| Formula | Space group | Functional | Net magnetic moment [μB/atom] |
|---|---|---|---|
| PbThO3 | #129 | DFT-r2SCAN | 0.00 |
| Cu2ZnSiTe4 | #31 | DFT-r2SCAN | 0.00 |